Simulation summary

[r2SCAN+rVV10] monoclinic Tl3ScPu2Te6 in C2/m: nearest neighbours (Sc–Te) = 2.96 Å, nearest neighbours (Pu–Te) = 3.12 Å, nearest neighbours (Tl–Te) = 3.40 Å
[DFT (r2SCAN)] cubic K2HoPuO6 in Fm-3m: nearest neighbours (Pu–O) = 2.00 Å, nearest neighbours (Ho–O) = 2.23 Å, nearest neighbours (K–O) = 2.99 Å
[DFT (r2SCAN)] TmNiGa in Pnma: nearest neighbours (Ni–Ga) = 2.46 Å, nearest neighbours (Tm–Ni) = 2.78 Å
[DFT (r2SCAN)] trigonal MoNiP8 in P-31c: nearest neighbours (P–P) = 2.22 Å, nearest neighbours (Ni–P) = 2.30 Å, nearest neighbours (Mo–P) = 2.51 Å
[DFT (r2SCAN)] monoclinic Sr2Ni3Zn2 in C2/m: nearest neighbours (Ni–Ni) = 2.27 Å, nearest neighbours (Ni–Zn) = 2.44 Å, nearest neighbours (Sr–Zn) = 3.10 Å
[r2SCAN+U] FrRa2Ni2F9 in R3m: nearest neighbours (Ni–F) = 1.96 Å, nearest neighbours (Ra–F) = 2.80 Å, nearest neighbours (Fr–F) = 3.00 Å
[r2SCAN+U] orthorhombic MnVF5 in Immm: nearest neighbours (V–F) = 1.92 Å, nearest neighbours (Mn–F) = 2.00 Å
[DFT (r2SCAN)] rhombohedral Gd3YO6 in R-3: nearest neighbours (Y–O) = 2.24 Å, nearest neighbours (Gd–O) = 2.25 Å
[r2SCAN+rVV10] C16H17NO3 in P-1: nearest neighbours (H–N) = 1.02 Å, nearest neighbours (C–H) = 1.08 Å, nearest neighbours (C–O) = 1.22 Å, nearest neighbours (C–C) = 1.36 Å
[DFT (r2SCAN)] orthorhombic Cr5NiRh6 in Immm: nearest neighbours (Cr–Rh) = 2.60 Å, nearest neighbours (Ni–Rh) = 2.60 Å
[r2SCAN+rVV10] Sr2RhCu in R3m: nearest neighbours (Rh–Cu) = 2.45 Å, nearest neighbours (Sr–Cu) = 3.14 Å, nearest neighbours (Sr–Rh) = 3.14 Å
[DFT (r2SCAN)] orthorhombic Ce2GaNbN5 in Cmc2_1: nearest neighbours (Ga–N) = 1.90 Å, nearest neighbours (Nb–N) = 1.97 Å, nearest neighbours (Ce–N) = 2.35 Å